Simulation summary

Compound	Space group	Case	Theory	Remark	Result
NdMgSb$_2$(010) surface	Pbcm	-	r²SCAN+rVV10	-	specific surface energy 0.75 J/m²
HfNi$_4$Hg	F-43m	-	AM05	-	density of states within about 0.2 eV of the Fermi energy 0.690 states/eV per atom
Sc6SnAs2Te3	C2/m	-	r²SCAN	-	ρλ figure of merit along the worst transport axis 37.5 ×10⁻¹⁶ Ω m²
PrPt$_3$B	P4mm	-	HSE06	-	intrinsic Seebeck coefficient along the a axis at 300 K 1 μV K⁻¹; intrinsic Seebeck coefficient along the a axis at 600 K 2 μV K⁻¹; intrinsic Seebeck coefficient along the a axis at 900 K 4 μV K⁻¹; intrinsic c-axis thermopower at 300 K -1 μV K⁻¹; intrinsic c-axis thermopower at 600 K -3 μV K⁻¹; intrinsic c-axis thermopower at 900 K -5 μV K⁻¹
PtPdNi$_2$	R-3m	spins ferromagnetic	N12	-	calculated bandgap energy 0.00 eV
FeGeN$_2$	P6$_3$/mmc	-	PET-OMat-S (machine-learned potential)	-	lowest zone-centre optic mode frequency (negative when imaginary) 80.25 cm-1
RbLiTeI6	P312	-	r²SCAN+rVV10 shifted to the HSE06 gap	-	calculated absorption onset energy minus bandgap 0.01 eV; photon energy at which the direct absorption coefficient reaches 10 μm⁻¹ 2.65 eV; optical absorption coefficient for vertical transitions at a wavelength of 589 nm 0.00 per μm; ideal PCE at 0.5 μm absorber thickness (direct transitions only) 11.6 %
Na$_4$CuI$_5$	R-3m	-	PBEsol	doubtful	effective mass of electrons 0.25 m₀
ordered YMg$_{0.8}$Zn$_{0.2}$	P4/mmm	-	r²SCAN	-	modulus of rigidity 28.4 GPa; elastic modulus 70.9 GPa; Poisson ratio (ν) 0.25; mass density 3.78 g/cm^3; bulk modulus (K) 47.3 GPa; universal anisotropic index 2.1
EuAg7TiV7O8F32	P1	-	HSE06	-	calculated bandgap energy 0.36 eV
GePN3	P21	(10-1) surface	r²SCAN	-	specific surface energy 1.36 J/m²
ordered Ba$_{0.25}$Ca$_{0.75}$S	P4/mmm	-	LDA	-	harmonic mean of the directional hole effective masses 0.586 m₀; isotropic shear modulus μ (Hill approximation) 36.53 GPa; Hill Young's modulus E$_H$ 91.24 GPa; elastic constant C$_{11}$ 104.9 GPa; elastic constant C$_{12}$ 53.97 GPa